| Formula | Space group | Case | Method | Remark | Result |
|---|---|---|---|---|---|
| orthorhombic rubidium magnesium cadmium antimonide RbMg2Cd2Sb3 | Pmmm, #47 | - | r2SCAN+rVV10 | - | mean Bader charge (Rb) 0.80 e; mean Bader charge (Mg) 1.56 e; mean Bader charge (Cd) 0.19 e; mean Bader charge (Sb) -1.43 e |
| Li2VHO2 | P-3m1 | - | DFT (r2SCAN) | - | electron density of states mass 9.9 m_e; effective density of conduction states at 300 K 7.8e+20 per cm³; distance to the next conduction band of its spin 0.85 eV; hole mass 2.3 m_e; hole density of states mass 11 m_e; effective density of valence states at 300 K 9.4e+20 per cm³ |
| rhombohedral ZnAlAsS | R3m, #160 | Zn vacancy (V_Zn) | r2SCAN with HSE06 band edges | further charges may be stable | emission width at 300 K (electron capture at charge -1) 0.43 eV |
| Rh2SnAs | Pmn21 | - | DFT (r2SCAN) | - | permittivity at 633 nm (ε1) 7.5; permittivity at 633 nm (ε2) 21 |
| (100) orthorhombic mercury selenide HgSe surface | Pmmn, #59 | 10.8 Å thick film | DFT (PBEsol) | - | surface electron affinity 4.9 eV |
| orthorhombic indium titanium tungsten nitride InTiWN2 | Amm2, #38 | - | DFT (r2SCAN) | - | density 9.01 g/cm³; cohesive energy 5.83 eV/atom; states at Fermi level 0.36 per eV per atom |
| orthorhombic magnesium rhodium boride Mg2Rh2B | Cmce, #64 | - | DFT (r2SCAN) | - | phonon-limited resistivity at 300 K along the best direction in r2SCAN 4.40 μΩ cm; ratio of the highest to the lowest resistivity by direction in r2SCAN 2.38; phonon-limited resistivity at 77 K by Ziman's formula in r2SCAN 1.01 μΩ cm; rise of the phonon-limited resistivity with temperature at 300 K 0.394 % per K; Drude lifetime of the electrons at 300 K in r2SCAN 33.0 fs; plasma energy in r2SCAN 4.56 eV |
| tetragonal TiRh | - | - | DFT (r2SCAN) | - | shear modulus 53 GPa; Young's modulus 145 GPa |
| orthorhombic barium strontium molybdenum oxide Ba4SrMo3O12 | Immm, #71 | - | r2SCAN+U | - | mean Bader charge (Ba) 1.60 e; mean Bader charge (Sr) 1.55 e; mean Bader charge (Mo) 2.53 e; mean Bader charge (O) -1.29 e |
| As0.21Sb0.46Se0.33 glass | - | - | r2SCAN with HSE06's shift | a learned potential made the glass | refractive index at 1550 nm 4.639 |
| (100) orthorhombic ordered AlP0.4As0.2Sb0.4 surface | Imm2, #44 | 8.2 Å thick film | PBEsol+D3 | - | surface electron affinity 4.1 eV |
| monoclinic neodymium sulfide NdS2 | P21/c, #14 | - | hybrid DFT (HSE06) | 4f levels left out | theoretical least direct gap 1.69 eV |